{"formula": "B-Ta₂O₅", "case": "Ge replacing Ta", "xc": "r2SCAN with HSE06 band edges", "number of unpaired electrons (q = +1)": 0.00, "number of unpaired electrons (q = 0)": 1, "number of unpaired electrons (q = -1)": 0.00}
{"formula": "RbFeSeS", "sg": "C2/m, monoclinic", "xc": "r2SCAN+SOC", "MAE density [MJ/m³]": 0.63, "magnetocrystalline energy [meV per magnetic atom]": 0.43}
{"formula": "amorphous Ge24Te44Se32", "xc": "r2SCAN+rVV10", "remark": "a learned potential made the glass", "harmonic lattice specific heat CV at 100 K [J g⁻¹ K⁻¹]": 0.188, "harmonic lattice specific heat CV at 150 K [J g⁻¹ K⁻¹]": 0.217, "harmonic lattice specific heat CV at 200 K [J g⁻¹ K⁻¹]": 0.231, "harmonic lattice specific heat CV at 250 K [J g⁻¹ K⁻¹]": 0.238, "harmonic lattice specific heat CV at 300 K [J g⁻¹ K⁻¹]": 0.242, "harmonic lattice specific heat CV at 400 K [J g⁻¹ K⁻¹]": 0.246}
{"formula": "RhGe/c-BN (110)", "xc": "r2SCAN with HSE06 band edges", "remark": "this method failed its lab check", "n-type Schottky barrier height [eV]": 2.75, "p-type Schottky barrier height [eV]": 3.03}
{"formula": "spinel CoFe₂O₄", "xc": "r2SCAN+U", "cell volume per atom [Å³ per atom]": 10.8}
{"formula": "Cu₂ZnTiS₄", "sg": "I4̄2m, tetragonal", "xc": "r2SCAN shifted to the HSE06 gap", "RI (long-wavelength limit)": 2.91, "ε∞": 8.48, "index of refraction at 589 nm": 3.62, "birefringence Δn at long wavelengths": 0.176, "double refraction for 589 nm light": 0.487, "direct absorption edge (α = 1 μm⁻¹) [eV]": 1.92}
{"formula": "Pd₅Au₄Zn", "sg": "P4/mmm, tetragonal", "xc": "r2SCAN", "average Bader volume per Pd atom [Å3]": 15.4, "average Bader volume per Au atom [Å3]": 17.4, "average Bader volume per Zn atom [Å3]": 10.6}
{"formula": "Rb₂AgPdF₆", "sg": "Fm3̄m, cubic", "xc": "r2SCAN", "interband ε2 at 0.5 eV": 7.8, "interband ε2 at 0.75 eV": 1.1, "interband ε2 at 1 eV": 0.84, "interband ε2 at 1.25 eV": 1.4, "interband ε2 at 1.5 eV": 1.1, "interband ε2 at 2 eV": 0.36}
{"formula": "Ru₂CuAl₃", "sg": "Cmmm, orthorhombic", "xc": "r2SCAN", "formation energy [eV atom⁻¹]": -0.68}
{"formula": "MnFeC", "sg": "P6₃mc, hexagonal", "xc": "PBEsol", "bulk modulus K [GPa]": 340}
{"formula": "CsCdAuS₂", "sg": "Cmme, orthorhombic", "case": "n-type carriers", "xc": "r2SCAN+SOC", "thermoelectric power at 600 K and a carrier density of 1e+18 cm⁻³ [uV/K]": -566, "thermoelectric power at 600 K and a carrier density of 1e+19 cm⁻³ [uV/K]": -369, "thermoelectric power at 600 K and a carrier density of 1e+20 cm⁻³ [uV/K]": -184, "thermoelectric power at 600 K and a carrier density of 1e+21 cm⁻³ [uV/K]": -54}
{"formula": "R-3 CaSnO3(0001) on Fm-3m NaCl(100)", "xc": "r2SCAN+rVV10", "work of separation [J/m^2]": 0.49, "minimum interfacial distance [Å]": 2.29, "interfacial dipole [eV]": -1.92}